DFT results

Sc3AgGa12 (space group P4/mmm); r2SCAN; Sc-3d N(EF) per eV per Sc atom: 0.53; Ag-4d N(EF) per eV per Ag atom: 0.061; Ga-4s N(EF) per eV per Ga atom: 0.11; Ga-4p N(EF) per eV per Ga atom: 0.21
Zr7Ir2Te2 (space group Imm2); r2SCAN; Zr-4d N(EF) per eV per Zr atom: 1.11; Ir-5d N(EF) per eV per Ir atom: 0.35; Te-5s N(EF) per eV per Te atom: 0.014; Te-5p N(EF) per eV per Te atom: 0.077
ZrTi2Fe (space group P4/mmm); r2SCAN; Zr-4d N(EF) per eV per Zr atom: 1.26; Ti-3d N(EF) per eV per Ti atom: 1.10; Fe-3d N(EF) per eV per Fe atom: 0.48
Ca3Au8Sb3 (space group C2/m); r2SCAN; Ca-3d N(EF) per eV per Ca atom: 0.24; Au-5d N(EF) per eV per Au atom: 0.083; Sb-5s N(EF) per eV per Sb atom: 0.023; Sb-5p N(EF) per eV per Sb atom: 0.48
W18O49 (space group P2/m); r²SCAN+U; W-5d N(EF) per eV per W atom: 0.27; O-2p N(EF) per eV per O atom: 0.025
SnNb2Te4 (space group P21/c); r²SCAN+rVV10; Sn-5s N(EF) per eV per Sn atom: 0.002; Sn-5p N(EF) per eV per Sn atom: 0.013; Nb-4d N(EF) per eV per Nb atom: 0.065; Te-5s N(EF) per eV per Te atom: 0.001; Te-5p N(EF) per eV per Te atom: 0.010
Ta3Mo2Pd (space group P4/mmm); r2SCAN; Ta-5d N(EF) per eV per Ta atom: 0.73; Mo-4d N(EF) per eV per Mo atom: 0.51; Pd-4d N(EF) per eV per Pd atom: 0.38
Ti8FeAu3 (space group P4/mmm); r2SCAN; Ti-3d N(EF) per eV per Ti atom: 0.49; Fe-3d N(EF) per eV per Fe atom: 0.33; Au-5d N(EF) per eV per Au atom: 0.069